[r²SCAN+rVV10] Nb(110) on TiB(210) (FeB structure): work of separation W_sep = 4.44 J m-2, work of adhesion Wad (at most 2γ_metal) = 4.44 J m-2, wetting angle = 38 degrees, equilibrium interface separation deq = 1.79 angstrom
[r²SCAN+rVV10] tetragonal BaTiO₃ (100) grown on orthorhombic InGaN₂ (100) [wurtzite (11-20)]: work of separation W_sep = 2.69 J m-2, minimum interfacial distance = 1.97 angstrom, potential step due to the interface dipole = 0.505 eV
[r²SCAN+rVV10] TiSi₂ (111) (Fddd) grown on orthorhombic Ti₆Ge₅ (011): work of separation W_sep = 3.28 J m-2, minimum interfacial distance = 2.39 angstrom, contact potential across the interface = 0.76 eV
[r²SCAN+rVV10] cubic CoSi (100) grown on orthorhombic BaTiO₃ (100) (remark: this method failed a lab check: work of separation): work of separation W_sep = 1.49 J m-2
[r²SCAN+rVV10] Bi(0001) on CdF2(110) (fluorite structure) (remark: this method failed a lab check: a work of adhesion's change between two substrates): work of separation W_sep = 0.56 J m-2, work of adhesion Wad (at most 2γ_metal) = 0.56 J m-2, wetting angle = 38 degrees
[r²SCAN+rVV10] Cmcm TiSi2(010) on P42/mnm RuIn3(001) (remark: this method failed a lab check: work of separation): work of separation W_sep = 2.12 J m-2
[r²SCAN+rVV10] rhombohedral RbTbS₂ (101̄1) grown on wurtz-stannite Cu₂MgSiS₄ (110): work of separation W_sep = 0.58 J m-2, minimum interfacial distance = 2.27 angstrom, potential step due to the interface dipole = -1.55 eV
[r²SCAN+rVV10] monoclinic V₂O₅ (001) grown on cubic MgS (100): work of separation W_sep = 0.51 J m-2, minimum interfacial distance = 2.05 angstrom, potential step due to the interface dipole = 1.59 eV
[r²SCAN+rVV10] interface between Re (0001) and CdF₂ (110) (fluorite type) (remark: this method failed a lab check: a work of adhesion's change between two substrates): work of separation W_sep = 1.27 J m-2, work of adhesion Wad (at most 2γ_metal) = 1.27 J m-2, wetting angle = 127 degrees
[r²SCAN+rVV10] B2 ErMg (110) grown on half-Heusler ZrCoBi (110) (remark: this method failed a lab check: work of separation): work of separation W_sep = 2.35 J m-2
[r²SCAN+rVV10] hexagonal YGa₂ (101̄1) grown on cubic NiAl (110): work of separation W_sep = 2.50 J m-2, minimum interfacial distance = 2.44 angstrom, contact potential across the interface = -0.71 eV
[r²SCAN+rVV10] CrB-type NiB (111) grown on cubic GaP (110) (remark: this method failed a lab check: work of separation): work of separation W_sep = 1.41 J m-2
[r²SCAN+rVV10] AgMg(110) on MoSi2(101) (molybdenum disilicide structure): work of separation W_sep = 2.23 J m-2, work of adhesion Wad (at most 2γ_metal) = 2.18 J m-2, wetting angle = 0 degrees, equilibrium interface separation deq = 2.01 angstrom
[r²SCAN+rVV10] orthorhombic Ir₂Si (010) grown on β-W (100): work of separation W_sep = 5.88 J m-2, minimum interfacial distance = 2.50 angstrom, contact potential across the interface = 0.127 eV
[r²SCAN+rVV10] interface between TiAl (101) and Sr₂TiO₄ (001) (K2NiF4 type) (remark: this method failed a lab check: a work of adhesion's change between two substrates): work of separation W_sep = 1.49 J m-2, work of adhesion Wad (at most 2γ_metal) = 1.49 J m-2, wetting angle = 106 degrees
[r²SCAN+rVV10] Fm-3m YSe(100) on P-6m2 TaN(10-10): work of separation W_sep = 1.93 J m-2, minimum interfacial distance = 2.49 angstrom, contact potential across the interface = -2.81 eV